First-principles data

Compound & Symmetry & System & Method & Remark & Result \\
\hline
Cu1 Sb2 Y1 & P4/nmm & - & r²SCAN & - & compressive thermal stress along a per unit temperature rise in a fixed cell at room temperature 4.5 MPa/K; thermal pressure coefficient along the b axis at room temperature 4.5 MPa/K; compressive thermal stress along c per unit temperature rise in a fixed cell at room temperature 2.9 MPa/K \\
Co5 Ni3 & Pn$\bar{3}$m & - & r²SCAN & - & largest site-resolved magnetic moment 2.09 Bohr magnetons; μ$_{0M}$ 1.57 T; magnitude of the spin polarisation P at the Fermi energy 71 %; energy of the lowest non-ferromagnetic order relative to the ferromagnetic state 112 meV per magnetic atom \\
Ag3 Au4 Pd1 (100) surface & I4/mmm & 10.1-Å-thick slab & BEEF-vdW & doubtful: it includes the strain energy of another functional's geometry & surface energy γ 0.9 J m-2 \\
I$\bar{4}$ ZnGa$_2$Te$_4$(001)/I$\bar{4}$2m Cu$_2$CdSiTe$_4$(001), coincidence cell 2 & - & - & r2SCAN+rVV10 with HSE06 band edges & - & E$_v$(ZnGa$_2$Te$_4$) - E$_v$(Cu$_2$CdSiTe$_4$) 0.0799 eV; E$_c$(ZnGa$_2$Te$_4$) - E$_c$(Cu$_2$CdSiTe$_4$) 0.479 eV \\
ordered PdSn$_{0.25}$Ge$_{0.75}$ & Pm & - & r²SCAN & - & mean Pd Bader volume 17.6 Å3; mean Sn Bader volume 18.3 Å3; mean Ge Bader volume 15.8 Å3 \\
Ca2 Hf3 O8 & C2/m & - & r²SCAN & - & shear modulus 55 GPa; Young's modulus 144 GPa \\
Co1 Mn5 & P4/mmm & - & r²SCAN & - & Im ε$_{inter}$ at ħω = 0.5 eV 40; Im ε$_{inter}$ at ħω = 0.75 eV 34; Im ε$_{inter}$ at ħω = 1 eV 27; Im ε$_{inter}$ at ħω = 1.25 eV 18; Im ε$_{inter}$ at ħω = 1.5 eV 15; Im ε$_{inter}$ at ħω = 2 eV 17 \\
Co2 La1 Y1 & Pmc2$_1$ & - & r²SCAN & - & bulk modulus 46 GPa \\
I4/mcm CuAl$_2$(110)/P4$_2$/mnm MoO$_2$(101) junction, coincidence cell 2 & - & - & r2SCAN+rVV10 & - & W$_{sep}$ 2.30 J m-2; minimum distance across the interface d$_{min}$ 1.79 Å \\
Li3BS3 & Pnma & - & HSE06+D3 & with a line 98% as strong at 73 cm⁻¹ & HSE06 Raman shift of the most intense line 463 cm-1 \\
Mn9Ir4Pd7 & P4/m & - & r²SCAN & - & theoretical density 11.63 g/cm^3; decomposition energy (negative if stable) 60 meV/atom; cohesive energy 4.75 eV per atom; N(E$_F$) 0.61 per eV per atom \\
As1 In5 P3 Sb1 & Cm & biaxial ε$_∥$ = +2.25%, (001) plane & r²SCAN & - & lowest optical phonon frequency at Γ (imaginary shown as negative) 46.20 cm-1 \\